DFT results

1. La2Zn4In3Ga (No. 115): DFT-r2SCAN In 5s PDOS per atom integrated over occupied states 1.3, indium 5s band centre (filled states only, Fermi level at zero) -5.92 eV, In 5p PDOS per atom integrated over occupied states 2.8, indium 5p band centre (filled states only, Fermi level at zero) -2.52 eV, Ga 4s PDOS per atom integrated over occupied states 1.3, gallium 4s band centre (filled states only, Fermi level at zero) -6.16 eV
2. ZnGeF4 (C2/c): r²SCAN+rVV10 F 2p PDOS per atom integrated over occupied states 5.7, centre of gravity of the occupied F 2p states with respect to the top of the valence band -4.79 eV